{"compound": "Zr2Pd4Al3", "space_group": "C2/m", "method": "DFT (r2SCAN)", "occupation n_4d per Zr atom": 2.9, "DOS-weighted average of E − EF over occupied Zr 4d states [eV]": -2.66, "occupation n_4d per Pd atom": 9.2, "DOS-weighted average of E − EF over occupied Pd 4d states [eV]": -3.84, "occupation n_3p per Al atom": 2.3, "DOS-weighted average of E − EF over occupied Al 3p states [eV]": -3.20}
{"compound": "BaZr(BO3)2", "space_group": "R-3c", "system": "300 K", "method": "DFT (r2SCAN)", "50% thermal conductivity accumulation frequency [cm^-1]": 67, "90% thermal conductivity accumulation frequency [cm^-1]": 225}